Within r²SCAN+rVV10, the (100) facet of K2MoOCl5 [Pnma] (a half-occupied layer of O2Cl2 termination above Mo, 2 Cl, 2 K, Cl, 2 Cl, Cl, 2 K, 2 Cl, Mo and O2Cl2) is found to have a position of filled surface states above the valence band edge of 0.22 eV and a direction-averaged surface stress (tensile positive) of 0.0 N/m. Within r2SCAN, the (110) facet of Ba2CaSeO6 [Fm-3m] (2 O termination above Ba2CaSeO2) is found to have a position of filled surface states above the valence band edge of 0.91 eV and a direction-averaged surface stress (tensile positive) of -0.4 N/m.